DFT results

GFN1-xTB (tight binding) run on Sn4GeCSi10 (Pm, No. 6) finished: cell volume = 349.4 Å³, number of formula units Z = 1
PBE run on AuSbO2 (R-3m) finished: unit cell volume (hexagonal axes) = 277.2 Å³, number of atoms in the cell = 12
r²SCAN run on Mg5Ir2Pt (P4/mmm) finished: cell volume V = 126.9 Å³, number of formula units Z = 1
PET-MAD-S 1.6 (machine-learned potential) run on Li4AgCl5 (I4/mmm, No. 139) finished: volume of the conventional unit cell (Z = 2) = 365.5 Å³, volume per atom = 18.28 Å³
PBE+D3(BJ) run on ordered Mg0.5Zn0.5O (R-3m, No. 166) finished: cell volume (hexagonal axes) = 115.7 Å³, number of atoms in the cell = 12
PBEsol run on TaCo4Al3 (I4/mmm, No. 139) finished: cell volume = 192.7 Å³, number of formula units Z = 2
SevenNet-0 (machine-learned potential) run on Zr8Cu2GaPd (P422, No. 89) finished: cell volume (12 atoms) = 238.6 Å³
MACE-MPA-0 (machine-learned potential) run on Fe4Co (P-3m1, No. 164) finished: unit cell volume (Z = 2) = 116.2 Å³
PBEsol run on TiIrGe (P-62m, No. 189) finished: volume of the unit cell (9 atoms) = 135.1 Å³
PET-OMat-S (machine-learned potential) run on MgCdSnSe3 (Cm, No. 8) finished: volume of the unit cell = 291.2 Å³, number of atoms in the cell = 12
r2SCAN+rVV10 run on Li2PdP2O7 (Imma, No. 74) finished: cell volume V (Z = 4) = 577.4 Å³, volume per atom = 12.03 Å³
PBEsol run on Mg2YSbO6 (R3, No. 146) finished: cell volume V (hexagonal axes) = 350.2 Å³, number of formula units Z = 3
HSE06 run on ordered LiBa0.5Sr0.25Ca0.25Bi (C2/m, No. 12) finished: cell volume = 725.9 Å³, number of atoms in the cell = 24
vdW-DF2 run on ordered Cs1.5Rb0.5CuAs (Pm, No. 6) finished: conventional cell volume (8 atoms) = 298.6 Å³
r²SCAN run on DyVO4 (I41/amd) finished: cell volume = 319.7 Å³, number of formula units Z = 4
r2SCAN+rVV10 run on PdTeI (P42/mmc) finished: volume of the unit cell (12 atoms) = 351.8 Å³
PET-OMAD-S (machine-learned potential) run on In3GaBi4 (P-4m2) finished: unit cell volume = 290.6 Å³, number of atoms in the cell = 8
PET-OMat-S (machine-learned potential) run on Si5C3 (P-43m, No. 215) finished: volume of the conventional unit cell = 101.6 Å³, number of formula units Z = 1
PBEsol run on Y2TaNbO8 (P-1) finished: unit cell volume = 289.5 Å³, number of formula units Z = 2
MACE-MPA-0 (machine-learned potential) run on Zr2Ti2CrN5 (I4/mmm, No. 139) finished: unit cell volume (Z = 2) = 214.1 Å³
r²SCAN run on HfGe (Fm-3m, No. 225) finished: conventional cell volume (8 atoms) = 158.1 Å³, volume per atom = 19.76 Å³
PET-OMAD-S+D3(BJ) (machine-learned potential) run on InN (F-43m, No. 216) finished: unit cell volume (8 atoms) = 121.9 Å³
r2SCAN+rVV10 run on Mg6PdBi3 (P2_1/m, No. 11) finished: volume of the unit cell = 513.8 Å³, number of atoms in the cell = 20
r²SCAN run on MgAu2GeS4 (I-4) finished: unit cell volume (Z = 2) = 350.9 Å³
r2SCAN+rVV10 run on Si2B11O10S7 (P-3, No. 147) finished: unit-cell volume (60 atoms) = 782.4 Å³
r²SCAN run on Ca2GaSbN4 (Pmn2_1, No. 31) finished: conventional cell volume (Z = 2) = 244.8 Å³
r²SCAN run on Hg2SeS (Pna2_1, No. 33) finished: volume of the unit cell = 445.8 Å³, number of formula units Z = 4
HSE06 run on BaCo4O8 (R-3m) finished: unit-cell volume (hexagonal axes) = 508.2 Å³, number of atoms in the cell = 39
PBE+D3(BJ) run on MoTaS4 (P-6m2) finished: unit-cell volume = 108.2 Å³, number of atoms in the cell = 6
MACE-MPA-0 (machine-learned potential) run on GaAlN2 (P3m1, No. 156) finished: cell volume = 44.81 Å³, number of formula units Z = 1, volume per atom = 11.20 Å³
r²SCAN run on Si2GeSn (P3m1, No. 156) finished: volume of the unit cell = 96.28 Å³, number of formula units Z = 1, volume per atom = 24.07 Å³
WC run on Cr2Cu3Ge (P6_3/mmc, No. 194) (remark: not the ground state) finished: unit cell volume = 158.4 Å³, number of atoms in the cell = 12